DFT results

Q: What does PBE give for YGaAl2O6 (R3)?
A: The volume of the unit cell (hexagonal axes, 30 atoms) is 310.1 Å³.

Task: estimate the PBE result for bcc Au.
Answer: volume of the unit cell 36.06 Å³ and number of atoms in the cell 2

Task: estimate the r2SCAN result for BaI₄ (Cm).
Answer: volume of the unit cell 475.6 Å³ and number of atoms in the cell 10

Task: estimate the PBEsol result for Pb₂CdSnTe₄ (R3m).
Answer: volume of the unit cell (hexagonal axes, 24 atoms) 746.7 Å³